Formula & Space group & Method & Remark & Mean AM spin splitting at the HSE06 level [eV] \\
\hline
triclinic gadolinium molybdenum oxide (GdMo16O44) & P1, triclinic & a test of r2SCAN+U's magnetic order (no splitting calculated) & not an altermagnet & 0.000 \\